[r²SCAN] okayamalite (Ca2SiB2O7): electron mass (in the ab plane) = 0.54 m_e, electron mass (along c) = 0.84 m_e
[SevenNet-l3i5 (machine-learned potential)] Sn2Pb2GeSTe4 (#44), ε_biax = -1% in the (001) plane: energy relative to the unstrained cell = 1.958 meV/atom, mean in-plane stress, positive in tension = -1.008 GPa
[r²SCAN+rVV10] Sr5As4 (#64): electrons per atom (filled shells, As 4s) = 1.8, band centre from the valence band top (filled shells, As 4s) = -9.69 eV, electrons per atom (filled shells, As 4p) = 4.7, band centre from the valence band top (filled shells, As 4p) = -1.65 eV
[r²SCAN] Pd9PtAl2 (#123): volume = 14.7 Å³ per atom
[r²SCAN] Y4Ni3Al16 (#123) (remark: metallic, and in good metals electrons carry most of the heat): bulk over shear modulus = 1.39, longitudinal sound speed = 6.89 km/s, transverse sound speed = 4.17 km/s, mean sound speed = 4.61 km/s, Debye temperature = 529 K, minimum lattice thermal conductivity = 1.3 W/(m K)
[r²SCAN+rVV10] RbAuHfTe3 (P21/m): energy of formation = -0.87 eV per atom
[r²SCAN] CaLa2Pd3 (P4/mmm): interband ε2 (0.5 eV) = 34, interband ε2 (0.75 eV) = 13, interband ε2 (1 eV) = 11, interband ε2 (1.25 eV) = 16, interband ε2 (1.5 eV) = 19, interband ε2 (2 eV) = 16
[r²SCAN + SOC] LiNdGe (#189), free carriers (electrons) (remark: The undoped crystal's own electrons and holes change the coefficient by 10 μV/K or more up to 10¹⁹ per cm³ at 300 K, up to 10²⁰ at 600 K and up to 10²⁰ at 900 K, and the second set's often at heavier doping and lower temperature too. Those values hang on the overlap, and on giving electrons and holes the same relaxation time. r2SCAN can close a real gap. In the DFT code and without spin-orbit coupling, HSE06 gives these bands no gap): highest power factor over relaxation time (300 K) = 6.0 ×10¹⁰ W/(m K² s), highest power factor over relaxation time (600 K) = 11 ×10¹⁰ W/(m K² s), highest power factor over relaxation time (900 K) = 13 ×10¹⁰ W/(m K² s)
[r²SCAN + SOC] rock-salt terbium arsenide, free carriers (electrons) (remark: The undoped crystal's own electrons and holes change the coefficient by 10 μV/K or more up to 10²⁰ per cm³ at 300 K, up to 10²¹ at 600 K and up to 10²¹ at 900 K, and the second set's often at heavier doping and lower temperature too. Those values hang on the overlap, and on giving electrons and holes the same relaxation time. r2SCAN can close a real gap. In the DFT code and without spin-orbit coupling, HSE06 gives these bands no gap): Seebeck coefficient at 600 K (doping 1e+18 per cm³) = -14 μV/K, Seebeck coefficient at 600 K (doping 1e+19 per cm³) = -14 μV/K, Seebeck coefficient at 600 K (doping 1e+20 per cm³) = -16 μV/K, Seebeck coefficient at 600 K (doping 1e+21 per cm³) = -25 μV/K
[rMS-RPBEl] cubic perovskite BaMoO3 (Pm-3m): density of states within about 0.4 eV of the Fermi level = 0.388 states/eV per atom
[r²SCAN and r²SCAN+rVV10] MgAl2Te2Se2 (P1): static permittivity = 8.1
[HSE] non-crystalline WO (atomic ratio W:O = 25:75), rhenium incorporated on the tungsten site (Re(W)), averaged over sites (remark: this method missed its lab check; a learned potential made the glass; only 3 of 6 sites gave a value): vertical level above valence band (charge +1 to 0) = 3.38 eV, vertical level below conduction band (charge +1 to 0) = 0.33 eV